First-principles data

Q: What does r²SCAN+rVV10 give for Nb5Cu (P4/mmm)?
A: The V/N is 16.8 Å3/atom.